First-principles data

Task: estimate the r2SCAN result for Ba₄Cu₃O₉Sn (space group Pm3̄n).
Answer: hull distance 35 meV/atom, cohesive energy of the solid 4.87 eV/atom, mass density 6.56 g/cm3 and formation enthalpy with spin-orbit coupling -2.007 eV/atom